TiTa6W5 (space group Immm) by RPBE => RPBE ΔE_ads(*O) -2.74 eV, E_ads(O) − E_ads(CO) (RPBE) -0.13 eV